DFT-r2SCAN run on L21 ScNi2Al finished: cell volume V (16 atoms) = 216.8 Å³
DFT-r2SCAN run on yttrium disilicate (P21/m) finished: cell volume V (22 atoms) = 282.8 Å³